Computed values

formula, symmetry, theory, result
BaF3O2, "P-1, #2", r²SCAN+rVV10, effective electron mass at 4° to the b* axis 20 m_0
RbHoCdBr6, P-31c, r²SCAN+rVV10, mn* parallel to the (001) plane 0.62 m_0; me*[001] 4.2 m_0